First-principles data

GdGeNaO4 (Pnma) by r2SCAN → m_e* 0.49 m_e
1T-TaSe2 (P-3m1) by rev-vdW-DF2 → calculated bandgap energy 0.00 eV [observed: TaSe2 (2H, P63/mmc): band gap = 0 eV (a metal, no gap)]
RhSbV (F-43m) by r2SCAN → Sb 5p orbital occupancy per atom 3.6, barycentre of the filled part of the Sb 5p band referenced to the Fermi energy -3.99 eV
Ge2In3Ni5 (Cmcm) by r2SCAN → perceptual lightness L* 74, a* 3, CIE b* 4, CIE 1976 a,b chroma 5
Ba2Ir3O8 (C2/m) by r2SCAN → m_e* 5.30 m_e
CoNi2Si6 (10-13) surface (P-3m1), NSP calculation by r2SCAN → work function 4.95 eV
S8Sc5Zn (F-43m) by r2SCAN → imaginary part of the interband dielectric function at 0.5 eV 0.75, imaginary part of the interband dielectric function at 0.75 eV 1.1, imaginary part of the interband dielectric function at 1 eV 0.87, imaginary part of the interband dielectric function at 1.25 eV 0.20, imaginary part of the interband dielectric function at 1.5 eV 0.54, imaginary part of the interband dielectric function at 2 eV 0.73
Cu2NiPd (P4/mmm) by r2SCAN → cell volume per atom 12.1 Å³ per atom